Computed values

compound & space group & theory & remark & result \\
\hline
RbHgBi & P63/mmc & DFT-r2SCAN & - & total spin moment 0.00 μB/formula unit \\
ScPtP & Pnma & DFT-r2SCAN & - & net magnetic moment 0.00 μB per formula unit \\
LuAlF$_{6}$ & P2$_{1}$/m & DFT-r2SCAN & - & magnetic moment per formula unit 0.00 μB \\
AcPdH$_{3}$ & Pm$\bar{3}$m & DFT-r2SCAN & - & magnetic moment 0.00 μB per formula unit \\
Na$_{2}$ZnPCl & P6$_{3}$/mmc & DFT-r2SCAN & - & total spin moment per formula unit 0.00 μB \\
inverse Heusler Fe$_{2}$CoGa & - & LAK & - & magnetic moment 7.05 μB/formula unit \\
Co2AgCu3 & Pm & DFT-PBEsol & another spin order may be lower & net magnetic moment 3.02 μB per formula unit \\
BaYS$_{2}$ & R$\bar{3}$m & DFT-r2SCAN & - & M$_{tot}$ per f.u. 0.00 μB \\
Hf$_{2}$VPd$_{2}$ & I4/mmm & PBEsol+SOC & doubtful: the run may have ended in a false, metastable or unconverged electronic or spin state & magnetic moment 0.00 μB/formula unit \\
Sc3Rh2PtSn3 & P-62m & DFT-r2SCAN & - & magnetic moment 0.00 μB per formula unit \\
stannite-type Cu$_{2}$ZnGeTe$_{4}$ & - & r2SCAN+rVV10 & - & M$_{tot}$ per f.u. 0.00 μB \\
Co$_{4}$Zn$_{5}$ & I4/mmm & DFT-r2SCAN & - & net magnetic moment 6.3 μB per formula unit \\
FeCoPt & Imm2 & DFT-r2SCAN & - & net magnetic moment 5.41 μB per formula unit \\
Y$_{3}$Co$_{3}$Sn & Cmcm & DFT-PBEsol & doubtful: two programs disagree under PBEsol; another spin order may be lower & total spin moment 1.19 μB/formula unit \\
LaReO$_{4}$(CO$_{3}$) & Pca2$_{1}$ & r2SCAN+rVV10 & - & M$_{tot}$ per f.u. 0.00 μB \\
anti-ThCr2Si2-type Gd$_{2}$BiO$_{2}$ & - & DFT-r2SCAN & other calculations of this phase find no net moment & magnetic moment 13.98 μB/formula unit \\
AgAuP2O6 & C2 & DFT-PBE & - & magnetic moment per formula unit 0.00 μB \\
ScTi2Zn6 & P6/mmm & DFT-r2SCAN & - & magnetic moment 0.00 μB/formula unit \\
MnAlCl$_{6}$ & C2/m & r2SCAN+rVV10 & another spin order may be lower & net magnetic moment 4.0 μB per formula unit \\
Co$_{5}$NiAl$_{6}$ & Immm & HISS & another spin order may be lower & M$_{tot}$ 5.70 μB per formula unit \\
Ir2PdGe & I4/mcm & DFT-r2SCAN & - & magnetic moment per formula unit 0.00 μB \\
V$_{2}$Fe$_{21}$B$_{6}$ & Fm$\bar{3}$m & DFT-PBE & - & total magnetic moment 36.89 μB/formula unit \\
MnAs$_{2}$F$_{12}$ & I$\bar{4}$2d & PBE+U & other calculations of this phase find no net moment & total magnetic moment per formula unit 5.00 μB \\
WC-type ZrSe & P-6m2 & r2SCAN+rVV10 & - & magnetic moment per formula unit 0.00 μB \\